Calculated properties

SrBi2O6 [No. 162]; DFT-r2SCAN; percentage change in lattice constant a for a volume change of 1% 0.14; percentage change in lattice constant c for a volume change of 1% 0.71
NaHSeO4 [No. 14]; DFT-r2SCAN; percentage change in lattice constant a for a volume change of 1% 0.30; percent change in lattice parameter b per 1% change in volume 0.35; percentage change in lattice constant c for a volume change of 1% 0.37
FeB-type HfSi; DFT-r2SCAN; percentage change in lattice constant a for a volume change of 1% 0.36; percent change in lattice parameter b per 1% change in volume 0.34; percentage change in lattice constant c for a volume change of 1% 0.30
BaSnSi3O9 [No. 188]; DFT-r2SCAN; percentage change in lattice constant a for a volume change of 1% 0.36; percentage change in lattice constant c for a volume change of 1% 0.28
BaAgP [No. 194]; r²SCAN+rVV10; percentage change in lattice constant a for a volume change of 1% 0.26; percentage change in lattice constant c for a volume change of 1% 0.48
CaMg2CrN4 [No. 31]; DFT-r2SCAN; percentage change in lattice constant a for a volume change of 1% 0.08; percent change in lattice parameter b per 1% change in volume 0.47; percentage change in lattice constant c for a volume change of 1% 0.45
Ba3CaIr2O9 [No. 164]; DFT-r2SCAN; percentage change in lattice constant a for a volume change of 1% 0.32; percentage change in lattice constant c for a volume change of 1% 0.36
YVO4 [I41/amd]; DFT-r2SCAN; percentage change in lattice constant a for a volume change of 1% 0.40; percentage change in lattice constant c for a volume change of 1% 0.21
PrCo2Ge2 [No. 139]; DFT-r2SCAN; percentage change in lattice constant a for a volume change of 1% 0.32; percentage change in lattice constant c for a volume change of 1% 0.37
GaHf3N2 [No. 194]; DFT-r2SCAN; percentage change in lattice constant a for a volume change of 1% 0.31; percentage change in lattice constant c for a volume change of 1% 0.38
NiFe2(PO4)2 [P21/c]; r²SCAN+U; percentage change in lattice constant a for a volume change of 1% 0.32; percent change in lattice parameter b per 1% change in volume 0.27; percentage change in lattice constant c for a volume change of 1% 0.40
AgCd2GaO4 [No. 121]; DFT-r2SCAN; percentage change in lattice constant a for a volume change of 1% -0.09; percentage change in lattice constant c for a volume change of 1% 1.17
TbGa3 [No. 194]; DFT-r2SCAN; percentage change in lattice constant a for a volume change of 1% 0.37; percentage change in lattice constant c for a volume change of 1% 0.26
C54 TiGe2 [No. 70]; DFT-r2SCAN; percentage change in lattice constant a for a volume change of 1% 0.38; percent change in lattice parameter b per 1% change in volume 0.42; percentage change in lattice constant c for a volume change of 1% 0.20
As2Se2S [No. 12]; r²SCAN+rVV10; percentage change in lattice constant a for a volume change of 1% 0.64; percent change in lattice parameter b per 1% change in volume 0.03; percentage change in lattice constant c for a volume change of 1% 0.32
CaGeO3 perovskite [Pnma]; DFT-r2SCAN; percentage change in lattice constant a for a volume change of 1% 0.36; percent change in lattice parameter b per 1% change in volume 0.33; percentage change in lattice constant c for a volume change of 1% 0.31
YCu3V4O12 [No. 12]; r²SCAN+U; percentage change in lattice constant a for a volume change of 1% 0.32; percent change in lattice parameter b per 1% change in volume 0.33; percentage change in lattice constant c for a volume change of 1% 0.33
Sr3Ga4O9 [P-1]; DFT-r2SCAN; percentage change in lattice constant a for a volume change of 1% 0.38; percent change in lattice parameter b per 1% change in volume 0.31; percentage change in lattice constant c for a volume change of 1% 0.31
Sc2TeO6 [P321]; DFT-r2SCAN; percentage change in lattice constant a for a volume change of 1% 0.30; percentage change in lattice constant c for a volume change of 1% 0.40
Mn2SnS4 [No. 65]; DFT-r2SCAN; percentage change in lattice constant a for a volume change of 1% 0.45; percent change in lattice parameter b per 1% change in volume 0.32; percentage change in lattice constant c for a volume change of 1% 0.24
ZrWO4 [No. 141]; r²SCAN+U; percentage change in lattice constant a for a volume change of 1% 0.33; percentage change in lattice constant c for a volume change of 1% 0.33
BaSi6N8 [No. 44]; DFT-r2SCAN; percentage change in lattice constant a for a volume change of 1% 0.39; percent change in lattice parameter b per 1% change in volume 0.32; percentage change in lattice constant c for a volume change of 1% 0.29
Sn3Te4 [No. 166]; r²SCAN+rVV10; percentage change in lattice constant a for a volume change of 1% 0.25; percentage change in lattice constant c for a volume change of 1% 0.49
2H-WS2; r²SCAN+rVV10; percentage change in lattice constant a for a volume change of 1% 0.11; percentage change in lattice constant c for a volume change of 1% 0.79